Simulation summary

TiCuP2 in P4/nmm; GGA-PBEsol; C44: 70.83 GPa; Poisson's ratio (Voigt–Reuss–Hill average): 0.287; vL (polycrystal): 6.700 km/s; polycrystalline shear wave velocity: 3.664 km/s; θD^el: 515.2 K